Calculated properties

| crystal | space group | method | electron Fermi-surface complexity factor calculated with the HSE06 hybrid functional | minimum eigenvalue of the electron effective mass tensor at the HSE06 level [m_0] | HSE06 conduction-band effective mass in the heavy-mass direction [m_0] | HSE06 minimum direct CB1–CB2 splitting near the CBM [eV] | assured N_v*K* for electrons (HSE06) | assured electron DOS mass m_de calculated with the HSE06 hybrid functional [m_0] |
|---|---|---|---|---|---|---|---|---|
| KLiNb2Se4 | P-3m1 | DFT-HSE06 | 6.5 | 0.51 | 1.09 | 0.03 | 6.5 | 2.75 |